DFT (PBEsol) run on Ag2Se (silver selenide) in Fm-3m finished: cell volume V = 249.3 Å³, number of formula units Z = 4
PET-OMat-S (machine-learned potential) run on GaAl5As2P4 in Cm finished: cell volume V = 414.2 Å³, number of atoms in the cell = 24
GFN1-xTB (tight binding) run on GaP (gallium phosphide) finished: cell volume V (8 atoms) = 180.2 Å³
DFT (r2SCAN) run on V3Mn in Cmmm finished: cell volume V (8 atoms) = 99.45 Å³
DFT (r2SCAN) run on Al3InP2AsSb in Pm finished: cell volume V (8 atoms) = 195.6 Å³
PET-OMat-S+D3(BJ) (machine-learned potential) run on TaNb2PO10 in P-4 finished: cell volume V (Z = 1) = 181.3 Å³
DFT (r2SCAN) run on Zn3Cd3Sn5GeAs12 in P1 finished: cell volume V = 631.0 Å³, number of atoms in the cell = 24
DFT (PBEsol) run on LiNbCl6 (lithium hexachloroniobate) in R-3 finished: cell volume V (hexagonal axes) = 548.7 Å³, number of formula units Z = 3, volume per atom = 22.86 Å³
GFN1-xTB (tight binding) run on Ga5AlP6 in R3 finished: cell volume V (hexagonal axes, 36 atoms) = 803.1 Å³
vdW-DF2 run on Sn3SiO8 in C222 finished: cell volume V = 331.4 Å³, number of atoms in the cell = 24, volume per atom = 13.81 Å³
PBE+D3(BJ) run on Ga8Te2Se3S3 in P3m1 finished: cell volume V = 394.6 Å³, number of formula units Z = 1
PET-OMAD-S (machine-learned potential) run on NbVMo2 in Imm2 finished: cell volume V (Z = 2) = 122.0 Å³
HSEsol run on Y3AlC in Pm-3m finished: cell volume V (5 atoms) = 113.9 Å³, volume per atom = 22.78 Å³
DFT (LDA) run on TiSi (titanium monosilicide) in Fm-3m finished: cell volume V = 125.0 Å³, number of formula units Z = 4
DFT (r2SCAN) run on SrSnSb2O8 in C2/m finished: cell volume V = 364.2 Å³, number of atoms in the cell = 24
r2SCAN+rVV10 run on (SF3)(BF4) (trifluorosulfonium tetrafluoroborate) in P2_13 finished: cell volume V = 478.4 Å³, number of formula units Z = 4